First-principles data

Crystal & Space group & Method & Electrons outside the atoms per formula unit \\
\hline
Sc3Mo2Si3 & P63/mcm & r²SCAN & 0.18 \\
La2YAg & Imm2 & r²SCAN & 0.09 \\
Ba6MgSi2 & Immm & r²SCAN & 0.22 \\
Ba5In2Sb & I4/mcm & r²SCAN & 0.08 \\